Computed values

RbThSe$_2$F (P2$_1$/m, #11), $\mathrm{F_{i}}$ migration, ion charge: -1, path: the easiest that leads in all three directions by r²SCAN+rVV10 on a learned potential's paths => E$_m$ (3D) 1.39 eV
titanium monosulfide (TiS) (P$\bar{6}$m2, #187), sulfur vacancy hopping, path: the easiest that leads in all three directions by r²SCAN on a learned potential's paths => E$_m$ (3D) 3.92 eV
Ba$_5$Si$_8$O$_{21}$ (C2/c, #15), barium vacancy hopping, ion charge: 2, path: the easiest that leads in all three directions by r²SCAN on a learned potential's paths => E$_m$ (3D) 2.57 eV
CaNbO4 (P-1), Ca migration by the vacancy mechanism, charge: 2, path: the easiest that leads in all three directions by r²SCAN on a learned potential's paths => E$_m$ (3D) 2.12 eV
RbS3 (P21/c), Rb migration by the vacancy mechanism, charge: 1, path: the easiest that leads in all three directions by r²SCAN+rVV10 on a learned potential's paths => E$_m$ (3D) 0.51 eV
strontium palladium zirconium oxide Sr$_2$PdZrO$_6$ (P2$_1$/c, #14), oxygen vacancy hopping, ion charge: -2, path: the easiest that leads in all three directions by r²SCAN on a learned potential's paths => E$_m$ (3D) 1.08 eV